Calculated properties

When CaFePuO6 [P-31c] is calculated with r2SCAN+U, the energy above hull is 54 meV/atom, the density is 5.97 g/cm³ and the formation energy with spin-orbit coupling is -2.548 eV/atom. When Ba1 La1 N1 O1 [Pmc21, no. 26] is calculated with DFT-r2SCAN, the elastic constant (C44) is 26.9 GPa, the elastic constant (C55) is 32.4 GPa and the elastic constant (C66) is 7.2 GPa. We ran r2SCAN with the coupling to phonons on Al1 Sr2 Zn1 [Amm2, no. 38] (spin-orbit: if heavy) and found that its Sommerfeld coefficient γ in r2SCAN, with any correction for spin-orbit coupling is 9.06 mJ/(mol K²). When Mo_V in K3 O3 S1 V1 [P21/m, no. 11] is calculated with r2SCAN with HSE06 band edges (remark: further charges may be stable), the zero phonon line (hole capture at charge 0) is 2.94 eV, the relaxation energy (hole capture at charge 0) is 1.00 eV, the mean phonon energy (hole capture at charge 0) is 69 meV, the lower bound on the Huang Rhys factor (hole capture at charge 0) is 14.4, the classical barrier to nonradiative capture (hole capture at charge 0) is 0.93 eV and the emission peak if radiative (hole capture at charge 0) is 1.94 eV. We ran DFT-r2SCAN on Mg3 Pt7 [C2/m, no. 12] and found that its absorption of a small sphere in water (400 to 700 nm) is 15 μm²/μm³ and its absorption of a small sphere in water (700 to 1350 nm) is 3.9 μm²/μm³. We ran DFT-r2SCAN on Mg1 Ni8 Sc3 [R3m, no. 160] and found that its electrons per atom (filled shells, Sc 3d) is 2.0, its band centre from the Fermi level (filled shells, Sc 3d) is -2.35 eV, its electrons per atom (filled shells, Ni 3d) is 8.9 and its band centre from the Fermi level (filled shells, Ni 3d) is -2.03 eV. We ran r2SCAN+rVV10 on MoSe2 monolayer supported on Pt(100) and found that its unrelaxed work of separation is 1.47 J/m², its spacing is 2.38 Å, its work function of the contact is 5.79 eV and its change of vacuum level on adding the sheet is -1.05 eV. We ran r2SCAN with HSE06 band edges on S vacancy in Mg4HgS5 [R3m] (site 3a at 0 0 0.95) (remark: further charges may be stable) and found that its zero phonon line (hole capture at charge -2) is 1.93 eV, its relaxation energy (hole capture at charge -2) is 0.53 eV, its mean phonon energy (hole capture at charge -2) is 26 meV, its classical barrier to nonradiative capture (hole capture at charge -2) is 0.92 eV, its emission peak if radiative (hole capture at charge -2) is 1.40 eV and its emission width at 300 K (hole capture at charge -2) is 0.41 eV. When Ni2CoV3(PO4)6 [P1] is calculated with r2SCAN+U, the bulk modulus is 146 GPa. When B4 V1 W2 [Immm, no. 71] is calculated with DFT-r2SCAN, the states at Fermi level with spin-orbit coupling is 0.31 per eV per atom and the cohesive energy with spin-orbit coupling is 6.88 eV/atom. When RaCrF6 [C2/m] is calculated with r2SCAN+U, the mean spins with what they induce (Cr) is 2 μB. When Cd1 Gd1 Rb1 S3 [Cmcm, no. 63] is calculated with r2SCAN+rVV10, the volume is 27.0 Å³ per atom. When Na2 Np1 Pb3 Se6 [C2/m, no. 12] is calculated with r2SCAN+rVV10, the hole mass (at 2° from c) is 0.51 m_e, the hole mass (at 2° from the normal to the bc plane) is 1.4 m_e and the hole mass (along b) is 1.8 m_e. We ran LDA (VWN) on Au1 In2 Ti1 [P4/mmm, no. 123] and found that its density of states within about 0.4 eV of the Fermi level is 0.565 states/eV per atom. We ran DFT-r2SCAN on Be2 S3 Se1 Zn2 [C2, no. 5] and found that its mean electron effective mass is 0.38 electron masses. When C1 Zn1 Zr2 [R-3m, no. 166] is calculated with DFT-r2SCAN, the quadrupole coupling size (Zn) is 22.4 MHz, the highest NQR line (Zn) is 6.73 MHz, the field gradient Vzz (C) is 0.15 ×10²¹ V/m² and the field gradient's asymmetry (C) is 0.00. When half-Heusler yttrium platinum antimonide is calculated with r2SCAN + spin-orbit coupling (remark: The undoped crystal's own electrons and holes change the coefficient by 10 μV/K or more up to 10¹⁸ per cm³ at 600 K and up to 10¹⁹ at 900 K, and the second set's often at heavier doping and lower temperature too. Those values hang on the gap, and on giving electrons and holes the same relaxation time. HSE06 gives these bands a gap of 0.58 eV), the undoped Seebeck coefficient (300 K) is -227 μV/K, the undoped Seebeck coefficient (600 K) is 25 μV/K and the undoped Seebeck coefficient (900 K) is 50 μV/K. When electron carriers in Al1 Cu1 S4 Sn1 [Imma, no. 74] is calculated with r2SCAN + spin-orbit coupling (remark: The undoped crystal's own electrons and holes change the coefficient by 10 μV/K or more up to 10¹⁹ per cm³ at 900 K, and the second set's often at heavier doping and lower temperature too. Those values hang on the gap, and on giving electrons and holes the same relaxation time. r2SCAN usually makes a gap too narrow. HSE06 gives these bands a gap of 1.46 eV), the highest power factor over relaxation time (300 K) is 7.5 ×10¹⁰ W/(m K² s), the highest power factor over relaxation time (600 K) is 20 ×10¹⁰ W/(m K² s) and the highest power factor over relaxation time (900 K) is 34 ×10¹⁰ W/(m K² s). We ran DFT-r2SCAN on Be3 Pb3 S2 Se4 [Cm, no. 8] (+1.5% strain along [010], no Poisson relaxation) and found that its hole mass (harmonic mean over directions) is 0.640 m_e, its median energy of the optical transitions is 4.841 eV, its energy relative to the unstrained cell is 1.208 meV/atom and its uniaxial stress, positive in tension is 1.073 GPa. When Co3 Ir1 [Pmm2, no. 25] is calculated with DFT-r2SCAN, the colour CIELAB (L*) is 85, the colour CIELAB (a*) is 0.00, the colour CIELAB (b*) is -1 and the colour CIELAB (C*) is 1. When Gd2Mo3O12 (gadolinium molybdate) [Pba2, no. 32] is calculated with DFT-r2SCAN, the electron mass (along c) is 2.3 m_e, the electron mass (along b) is 3.8 m_e and the electron mass (along a) is 3.8 m_e. We ran DFT-r2SCAN on NbPt5Zn [P4/mmm] and found that its field gradient Vzz (Nb) is -2.81 ×10²¹ V/m², its field gradient's asymmetry (Nb) is 0.00, its quadrupole coupling size (Nb) is 21.8 MHz, its highest NQR line (Nb) is 3.63 MHz, its field gradient Vzz (Zn) is -0.31 ×10²¹ V/m² and its field gradient's asymmetry (Zn) is 0.00. We ran revTPSS on Bi2 Pb3 S6 [Cmcm, no. 63] and found that its formation energy is -0.47 eV per atom. We ran DFT-r2SCAN on Ga2 Pd2 Pt1 Rh1 [Pmc21, no. 26] and found that its unscreened plasma energy of free electrons is 3.48 eV, its least unscreened plasma energy over polarisations is 2.73 eV, its plasmonic quality −ε1/ε2 at 633 nm is 0.36, its sunlight absorbed by an opaque piece is 38 %, its daylight through a 10 nm film is 24 % and its width of hyperbolic range is 0.00 eV.